DFT results

Ca2Al2O5 (space group Fmmm, orthorhombic), Al on the Ca site / r2SCAN with HSE06 band edges (remark: further charges may be stable) / charge-state transition level (+/-) referenced to the VBM 4.41 eV / charge-state transition level (+/-) under the CBM 0.74 eV / charge-state transition level (-/2-) referenced to the VBM 5.12 eV
bismuthinite (Bi2S3), Bi vacancy defect, on the 4c site with fractional coordinates (0.01, 0.25, 0.17) / HSE06 / charge-state transition level (3+/+) referenced to the VBM 0.74 eV / charge-state transition level (3+/+) under the CBM 1.24 eV / charge-state transition level (+/3-) referenced to the VBM 1.19 eV / charge-state transition level (+/3-) under the CBM 0.79 eV
chalcopyrite CuInS2 (space group I-42d, tetragonal), Mg incorporated on the Cu sublattice / HSE06 / charge-state transition level (+/0) referenced to the VBM 1.18 eV / charge-state transition level (+/0) under the CBM 0.01 eV
bixbyite Y2O3, defect pair of Ca incorporated on the Y sublattice and an O vacancy defect / HSE06 / charge-state transition level (+/0) referenced to the VBM 3.48 eV / charge-state transition level (+/0) under the CBM 2.18 eV / charge-state transition level (0/-) referenced to the VBM 4.62 eV / charge-state transition level (0/-) under the CBM 1.04 eV
Ruddlesden-Popper K3Zn2F7, Zn vacancy defect / r2SCAN with HSE06 band edges (remark: further charges may be stable) / charge-state transition level (-/2-) referenced to the VBM 2.28 eV / charge-state transition level (-/2-) under the CBM 4.35 eV
MoSeS (space group P-3m1, trigonal), Se vacancy defect / r2SCAN+rVV10 with HSE06 band edges / charge-state transition level (0/-) referenced to the VBM 0.81 eV / charge-state transition level (0/-) under the CBM 0.45 eV
chalcopyrite CuGaTe2, F incorporated on the Te sublattice / HSE06 / charge-state transition level (+/-) referenced to the VBM 0.70 eV / charge-state transition level (+/-) under the CBM 0.69 eV
alpha-Bi2O2(SeO3) (space group Aem2, orthorhombic), native O interstitial / HSE06 (remark: further charges may be stable) / charge-state transition level (0/2-) referenced to the VBM 2.48 eV / charge-state transition level (0/2-) under the CBM 1.58 eV
GeTa2O6 (space group Cc, monoclinic), Ga incorporated on the Ge sublattice / HSE06 (remark: further charges may be stable) / charge-state transition level (+/-) referenced to the VBM 1.77 eV / charge-state transition level (+/-) under the CBM 1.53 eV
amorphous ZrO2, Lu on Zr's site, mean over sites / HSE06 (remark: this method failed its lab check; a learned potential made the glass) / charge-state transition level (0/-) referenced to the VBM 0.98 eV / charge-state transition level (0/-) under the CBM 4.23 eV
rutile SnO2 (space group P42/mnm, tetragonal), defect pair of N incorporated on the O sublattice and a H interstitial / PBE0 / charge-state transition level (2+/+) referenced to the VBM 0.88 eV / charge-state transition level (+/0) referenced to the VBM 1.01 eV
inverse spinel MgGa2O4 (space group Imma, orthorhombic), F incorporated on the O sublattice, Wyck. 8h, x/a = 0, y/b = 0.01, z/c = 0.24 / r2SCAN with HSE06 band edges / charge-state transition level (+/0) referenced to the VBM 4.51 eV / charge-state transition level (+/0) under the CBM 0.04 eV
sillimanite (Al2SiO5), Ti incorporated on the Al sublattice, on the 4c site with fractional coordinates (0.15, 0.25, 0.36) / HSE06 / charge-state transition level (+/0) referenced to the VBM 4.03 eV / charge-state transition level (+/0) under the CBM 3.05 eV
TlTaS3 (space group Pnma, orthorhombic), N incorporated on the S sublattice, on the 4c site with fractional coordinates (0.48, 0.25, 0.1) / r2SCAN with HSE06 band edges (remark: further charges may be stable) / charge-state transition level (0/-) referenced to the VBM 0.06 eV / charge-state transition level (0/-) under the CBM 1.03 eV
InAl2As3 (space group Cc, monoclinic), As vacancy defect, Wyckoff position 4a (0.14, 0.09, 0.39) / DD-RSH-CAM (remark: further charges may be stable) / charge-state transition level (3+/+) referenced to the VBM 0.13 eV / charge-state transition level (3+/+) under the CBM 2.04 eV / charge-state transition level (+/-) referenced to the VBM 1.15 eV / charge-state transition level (+/-) under the CBM 1.02 eV / charge-state transition level (-/3-) referenced to the VBM 2.08 eV / charge-state transition level (-/3-) under the CBM 0.09 eV
sinoite (Si2N2O), Al incorporated on the Si sublattice / HSE06 / charge-state transition level (+/0) referenced to the VBM 0.05 eV / charge-state transition level (+/0) under the CBM 6.55 eV / charge-state transition level (0/-) referenced to the VBM 0.78 eV / charge-state transition level (0/-) under the CBM 5.83 eV
MgSeO4 (space group Cmcm, orthorhombic), native Mg interstitial / r2SCAN with HSE06 band edges (remark: further charges may be stable) / charge-state transition level (2+/+) referenced to the VBM 3.19 eV / charge-state transition level (2+/+) under the CBM 2.15 eV / charge-state transition level (+/0) referenced to the VBM 3.41 eV / charge-state transition level (+/0) under the CBM 1.94 eV
InAl3P4 (space group P-43m, cubic), P vacancy defect / DD-RSH-CAM / charge-state transition level (3+/+) referenced to the VBM 0.45 eV / charge-state transition level (3+/+) under the CBM 2.11 eV / charge-state transition level (+/0) referenced to the VBM 1.78 eV / charge-state transition level (+/0) under the CBM 0.78 eV / charge-state transition level (0/-) referenced to the VBM 1.82 eV / charge-state transition level (0/-) under the CBM 0.74 eV
Ca6SnO8 (space group Fm-3m), Tb on Ca's site / HSE06 (remark: 4f levels left out) / charge-state transition level (+/0) referenced to the VBM 4.86 eV / charge-state transition level (+/0) under the CBM 0.05 eV
Cd4Te2SeS (space group I-42m, tetragonal), Sm incorporated on the Cd sublattice / HSE06 (remark: 4f levels left out) / charge-state transition level (+/0) referenced to the VBM 1.36 eV / charge-state transition level (+/0) under the CBM 0.01 eV
GaAl2P3 (space group Cc), O on P's site, site 4a at 0.38 0.25 0.63 / HSE06 / charge-state transition level (+/0) referenced to the VBM 1.68 eV / charge-state transition level (+/0) under the CBM 0.61 eV / charge-state transition level (0/-) referenced to the VBM 1.75 eV / charge-state transition level (0/-) under the CBM 0.54 eV
Cd2ZnS3 (space group Imm2), Li on Cd's site / HSE06 (remark: further charges may be stable) / charge-state transition level (+/-) referenced to the VBM 0.30 eV / charge-state transition level (+/-) under the CBM 2.07 eV
BaSn2O2(OH)2 (space group P21/m, monoclinic), C incorporated on the O sublattice, 2e site (0.79, 0.25, 0.71) / r2SCAN+rVV10 with HSE06 band edges / charge-state transition level (2+/0) referenced to the VBM 0.56 eV / charge-state transition level (2+/0) under the CBM 2.09 eV / charge-state transition level (0/2-) referenced to the VBM 2.38 eV
2H-MoS2 (space group P63/mmc, hexagonal), H interstitial / HSE06 (remark: The perfect crystal gains by a distortion that a defect or a carrier set off in another calculation, so it is probably unstable at 0 K, and these numbers are for the undistorted form) / charge-state transition level (+/0) referenced to the VBM 0.95 eV / charge-state transition level (+/0) under the CBM 0.40 eV / charge-state transition level (0/-) referenced to the VBM 1.32 eV / charge-state transition level (0/-) under the CBM 0.03 eV